Simulation summary

## Ca2Ni3PtSi4 (space group P-4m2)
DFT-r2SCAN results
elastic stiffness C11: 207 GPa
elastic stiffness C12: 59.3 GPa
elastic stiffness C13: 98.2 GPa
elastic stiffness C33: 204 GPa
elastic stiffness C44: 78.6 GPa
elastic stiffness C66: 29.0 GPa

## SrNiGe2 (space group Cmcm)
DFT-r2SCAN results
formation enthalpy: -0.55 eV atom⁻¹

## barium manganese indium sulfide Ba2MnInS5 (space group Cmc2_1, orthorhombic)
r2SCAN+rVV10 results
Pugh ratio (K/G): 2.98
longitudinal acoustic velocity: 3.87 km s⁻¹
shear wave velocity: 1.86 km s⁻¹
average acoustic velocity: 2.09 km s⁻¹
Debye characteristic temperature: 213 K
κ_min: 0.49 W/(m·K)

## ZrTi2Pt4Sb4 (space group I-42m)
r2SCAN shifted to the HSE06 gap results
ordinary refractive index at 589 nm: 5.36
n_c(589 nm): 5.29